Sn₄CdSeTe₄ in No. 160 was studied in HSE06, where its calculated band gap equals 0.29 eV.

Within r2SCAN+rVV10, C₂₆H₃₂N₂O₂ in No. 1 is found to have a calculated band gap of 2.50 eV.

Within HSE06, Rb₃NdTb₂Se₆ in No. 12 (remark: 4f levels left out) is found to have a calculated band gap of 2.67 eV.

Within HSE12, CsKH4N2 in Pm is found to have a calculated band gap of 3.60 eV.

In4AlN5 in Imm2 (-1.2% uniaxial strain along [010]) was studied in r2SCAN, where its calculated band gap equals 0.40 eV.

Within HSE06, SrZn₂F₆ in No. 12 is found to have a calculated band gap of 6.85 eV.

Ca3ZnAl3Ge2 in P-62m was studied in r2SCAN, where its calculated band gap equals 0.00 eV.

Within HSE06, Sr₃PtHf₂O₉ in No. 14 is found to have a calculated band gap of 4.20 eV.

Within PBEsol+DMFT, BaSrCo₄P₈ in No. 123 (+3% biaxial strain parallel to (001), zero out-of-plane strain) is found to have a calculated band gap of 0.00 eV.

Within HSE06, C10H8CdClN3O2 in P-1 is found to have a calculated band gap of 3.80 eV.

Within evGW@r2SCAN, CsKTi2O12I2 in C2 is found to have a calculated band gap of 5.64 eV.

Within HSE06, Mg₂Pt₂Sn in No. 71 is found to have a calculated band gap of 0.00 eV.

InSBr in No. 14 was studied in HSE06, where its calculated band gap equals 3.51 eV.

Sc3Sn3Si2 in P-62m was studied in PBEsol, where its calculated band gap equals 0.00 eV.

Within HSE06, CaIn2F8 in C2/m is found to have a calculated band gap of 6.90 eV.

Ni₂GeO₄ in No. 227 was studied in HSE06, where its calculated band gap equals 3.91 eV.

Within HSE06, Cd₂SeS in No. 156 is found to have a calculated band gap of 1.73 eV.

The (010) facet of Ba₂GeO₂S₂ in No. 11 (slab thickness = 9.2 Å) was studied in HSE06, where its calculated band gap equals 4.29 eV.

Within HSE06, KPd₂(PO₄)₃ in No. 148 is found to have a calculated band gap of 2.89 eV.

Within HSE06, LiMnMoO₄F in No. 15 is found to have a calculated band gap of 3.28 eV.

Within r2SCAN+rVV10, GdHg23Cd8PS31 in Cm is found to have a calculated band gap of 0.32 eV.

Ag₂CuAlSe₄ in No. 82 was studied in HSE06, where its calculated band gap equals 0.00 eV.

Ra2HgF6 in Immm was studied in HSE06, where its calculated band gap equals 4.88 eV.

Tl2CaMnBr6 in R-3 was studied in r2SCAN+U+rVV10, where its calculated band gap equals 3.93 eV.

Within HSE06, Zn(HSeO₃)₂ in No. 14 is found to have a calculated band gap of 5.90 eV.

Ca₄Au₄BiSb₃ in No. 215 was studied in HSE06, where its calculated band gap equals 0.00 eV.

Within HSE06, CsKSe in No. 62 is found to have a calculated band gap of 3.19 eV.

Within HSE06, W₃Al in No. 223 is found to have a calculated band gap of 0.00 eV.

Within vdW-DF-cx, Ag₃B in No. 182 is found to have a calculated band gap of 0.00 eV.

CsKBr₂ in No. 225 (lattice fixed to that of RbKBr₂) was studied in HSE06, where its calculated band gap equals 5.52 eV.

Within r2SCAN, Ti2FeCu9 in P4/mmm is found to have a calculated band gap of 0.00 eV.

Within r2SCAN+SOC, the (100) facet of La₂NBi in No. 129 (slab thickness = 4.8 Å) is found to have a calculated band gap of 0.71 eV.